compound & method & remark & result \\
\hline
bilayer ZrTiSe4 & r²SCAN+rVV10 & this method failed a lab check: work of separation & interfacial work of separation 0.312 J/m² \\
Pnma GeS(001) on P42/nmc ZrO2(100) & r²SCAN+rVV10 & - & separation work 1.06 J/m²; minimum atom–atom distance between film and substrate 1.87 Å; interfacial dipole 0.695 eV \\
film of tantalum(110) on alumina(11−20) (corundum type) & r²SCAN+rVV10 & this method failed a lab check: a work of adhesion's change between two substrates & ideal work of separation (W$_{sep}$) 2.42 J/m²; adhesion energy W$_{ad}$ (capped at twice the metal's surface energy) 2.42 J/m²; equilibrium contact angle 99 degrees \\
monoclinic CuAl(001)/hexagonal scandium monotelluride (10-13) & r²SCAN+rVV10 & - & separation work 2.22 J/m²; minimum atom–atom distance between film and substrate 2.51 Å; ΔΦ (CuAl relative to ScTe) 1.41 eV \\